Calculated properties

DFT (r2SCAN) run on Sc3PtGa5 in P-62m, no. 189 finished: cell volume V (Z = 1) = 156.6 Å³
rev-vdW-DF2 run on CdSnS2 in P4/nmm finished: cell volume V = 193.3 Å³, number of formula units Z = 2
SG4 run on V2Si in I4/mcm, no. 140 finished: cell volume V (12 atoms) = 155.6 Å³
r²SCAN+rVV10 run on CaSnF6 in P42/mcm finished: cell volume V = 209.8 Å³, number of formula units Z = 2